Computed values

NiBaTe2O8 in R-3, #148 / HSE06 / largest local magnetic moment (spin contribution): 1.725 μB / 50th-percentile optical transition energy: 9.883 eV
CrCo2Rh in I-4m2 / r2SCAN / interband imaginary permittivity ε″ at 3 eV: 24 / interband imaginary permittivity ε″ at 5 eV: 6.7